{"formula": "ZrNiAl-type LaPdSn", "xc": "DFT (r2SCAN)", "11 component of the elastic stiffness tensor in Voigt notation [GPa]": 135, "12 component of the elastic stiffness tensor in Voigt notation [GPa]": 51.9, "13 component of the elastic stiffness tensor in Voigt notation [GPa]": 69.5, "33 component of the elastic stiffness tensor in Voigt notation [GPa]": 141, "44 component of the elastic stiffness tensor in Voigt notation [GPa]": 46.2}
{"formula": "Sr4Mg3Rh2", "sg": "C2/m", "xc": "DFT (r2SCAN)", "44 component of the elastic stiffness tensor in Voigt notation [GPa]": 17.9, "55 component of the elastic stiffness tensor in Voigt notation [GPa]": 11.6, "66 component of the elastic stiffness tensor in Voigt notation [GPa]": 21.8, "15 component of the elastic stiffness tensor in Voigt notation [GPa]": -1.6, "25 component of the elastic stiffness tensor in Voigt notation [GPa]": -3.6, "35 component of the elastic stiffness tensor in Voigt notation [GPa]": 2.7}
{"formula": "Nb(PF6)F4", "sg": "P-1", "xc": "r²SCAN+rVV10", "11 component of the elastic stiffness tensor in Voigt notation [GPa]": 40.1, "12 component of the elastic stiffness tensor in Voigt notation [GPa]": 13.8, "13 component of the elastic stiffness tensor in Voigt notation [GPa]": 8.6, "22 component of the elastic stiffness tensor in Voigt notation [GPa]": 22.3, "23 component of the elastic stiffness tensor in Voigt notation [GPa]": 5.1, "33 component of the elastic stiffness tensor in Voigt notation [GPa]": 25.3}
{"formula": "clinopyroxene CoGeO3", "xc": "r²SCAN+U", "44 component of the elastic stiffness tensor in Voigt notation [GPa]": 68.4, "55 component of the elastic stiffness tensor in Voigt notation [GPa]": 59.4, "66 component of the elastic stiffness tensor in Voigt notation [GPa]": 54.8, "15 component of the elastic stiffness tensor in Voigt notation [GPa]": 25.1, "25 component of the elastic stiffness tensor in Voigt notation [GPa]": 24.9, "35 component of the elastic stiffness tensor in Voigt notation [GPa]": 13.0}